{"compound": "BaHo2PdO5 (barium holmium palladium oxide)", "space_group": "P4/mbm", "method": "full matrix elements in PBEsol, on HSE06's bands", "electron mobility from full matrix elements [cm²/(V s)]": 1.5}